With PBEsol, we obtain for ordered Ga₀.₅Al₀.₅P in P3m1, #156 (uniaxially strained by -1% along [0001]) a polycrystalline transverse sound velocity of 3.818 km s⁻¹ and a Debye temperature from elastic constants of 464.7 K. With r²SCAN+rVV10, we obtain for BaMgB2O5 in C2 a density of 3.78 g/cc, an energy above the convex hull of competing phases of 42 meV/atom and an energy of cohesion of 6.37 eV/atom.